Compound & Space group & Theory & Volume [Å³/atom] \\
\hline
hexagonal NaC6 & P6/mmm, no. 191 & r2SCAN meta-GGA & 10.4 \\